First-principles data

| Crystal | Symmetry | Method | Result |
|---|---|---|---|
| W₂Se₃S | No. 187 | r2SCAN+rVV10 | stiffness matrix element C11 217 GPa; stiffness matrix element C12 46.1 GPa; stiffness matrix element C13 10.8 GPa; stiffness matrix element C33 48.8 GPa; stiffness matrix element C44 16.1 GPa |
| Sr₂Au₂Bi | No. 65 | r2SCAN+rVV10 | stiffness matrix element C44 16.7 GPa; stiffness matrix element C55 25.0 GPa; stiffness matrix element C66 23.8 GPa |
| BaZnSbF | P4/nmm | DFT (r2SCAN) | stiffness matrix element C11 97.2 GPa; stiffness matrix element C12 21.6 GPa; stiffness matrix element C13 34.2 GPa; stiffness matrix element C33 55.0 GPa; stiffness matrix element C44 16.4 GPa; stiffness matrix element C66 19.8 GPa |
| KFeAs₂O₇ | No. 2 | r2SCAN+U | stiffness matrix element C24 -0.9 GPa; stiffness matrix element C25 0.6 GPa; stiffness matrix element C26 -2.7 GPa; stiffness matrix element C34 3.5 GPa; stiffness matrix element C35 7.8 GPa; stiffness matrix element C36 -9.2 GPa |
| Ba₂NiCuSb₂ | No. 187 | r2SCAN+rVV10 | stiffness matrix element C11 100 GPa; stiffness matrix element C12 46.5 GPa; stiffness matrix element C13 32.1 GPa; stiffness matrix element C33 80.3 GPa; stiffness matrix element C44 30.9 GPa |
| Na₅Co₂S₄Br | No. 107 | DFT (r2SCAN) | stiffness matrix element C11 62.1 GPa; stiffness matrix element C12 23.3 GPa; stiffness matrix element C13 22.2 GPa; stiffness matrix element C33 63.8 GPa; stiffness matrix element C44 16.4 GPa; stiffness matrix element C66 16.6 GPa |
| Ca₂IrPtZn | No. 44 | DFT (r2SCAN) | stiffness matrix element C44 26.2 GPa; stiffness matrix element C55 51.5 GPa; stiffness matrix element C66 37.3 GPa |
| zeta-V₂O₅ | - | DFT (r2SCAN) | stiffness matrix element C46 -9.5 GPa |
| As₂Se₂S | No. 2 | r2SCAN+rVV10 | stiffness matrix element C44 3.4 GPa; stiffness matrix element C55 1.4 GPa; stiffness matrix element C66 17.6 GPa; stiffness matrix element C14 -0.3 GPa; stiffness matrix element C15 -0.1 GPa; stiffness matrix element C16 -0.4 GPa |
| SiO₂ | No. 14 | DFT (r2SCAN) | stiffness matrix element C11 29.7 GPa; stiffness matrix element C12 2.6 GPa; stiffness matrix element C13 15.0 GPa; stiffness matrix element C22 44.1 GPa; stiffness matrix element C23 -10.2 GPa; stiffness matrix element C33 40.5 GPa |
| C₁₂H₁₃N₃O₃ | No. 2 | r2SCAN+rVV10 | stiffness matrix element C11 24.8 GPa; stiffness matrix element C12 4.9 GPa; stiffness matrix element C13 7.9 GPa; stiffness matrix element C22 35.7 GPa; stiffness matrix element C23 17.2 GPa; stiffness matrix element C33 50.2 GPa |
| Cs₆US₆ | No. 148 | r2SCAN+rVV10 | stiffness matrix element C15 -3.4 GPa |